MgNiP<sub>2</sub>Ru (I-4m2) by DFT (r2SCAN) -> unscreened plasma frequency 2.80 eV, root-mean-square Fermi velocity 3.08 ×10⁵ m/s, ρ<sub>0</sub> × λ 23.0 ×10⁻¹⁶ Ω m², minimum plasma frequency 2.16 eV, ω<sub>p</sub>,max 3.07 eV, resistivity scaling figure of merit ρλ for the best axis 20.3 ×10⁻¹⁶ Ω m²
AgBaS<sub>2</sub> (P4/mmm) by r2SCAN+rVV10 -> unscreened plasma frequency 3.98 eV, root-mean-square Fermi velocity 7.83 ×10⁵ m/s, ρ<sub>0</sub> × λ 27.2 ×10⁻¹⁶ Ω m², minimum plasma frequency 0.38 eV, ω<sub>p</sub>,max 4.87 eV, resistivity scaling figure of merit ρλ for the best axis 18.3 ×10⁻¹⁶ Ω m²
CuLa<sub>2</sub>Si<sub>3</sub>Zn<sub>4</sub> (P-4m2) by DFT (r2SCAN) -> unscreened plasma frequency 2.79 eV, root-mean-square Fermi velocity 5.30 ×10⁵ m/s, ρ<sub>0</sub> × λ 38.3 ×10⁻¹⁶ Ω m², minimum plasma frequency 1.43 eV, ω<sub>p</sub>,max 3.26 eV, resistivity scaling figure of merit ρλ for the best axis 29.2 ×10⁻¹⁶ Ω m²
C<sub>6</sub>GeMn<sub>22</sub> (P-1) by DFT (r2SCAN) -> unscreened plasma frequency 1.08 eV, root-mean-square Fermi velocity 0.89 ×10⁵ m/s, ρ<sub>0</sub> × λ 40.1 ×10⁻¹⁶ Ω m², minimum plasma frequency 0.90 eV, ω<sub>p</sub>,max 1.19 eV, resistivity scaling figure of merit ρλ for the best axis 33.4 ×10⁻¹⁶ Ω m²